With r²SCAN, we obtain for SScTe (Cmcm, No. 63) a phonon-limited resistivity at 300 K of 36 μΩ cm.

Calculations on AlMnRu₂ (P4/mmm, No. 123) with r²SCAN yield a colour CIELAB (L*) of 77, a colour CIELAB (a*) of 2, a colour CIELAB (b*) of 2 and a colour CIELAB (C*) of 3.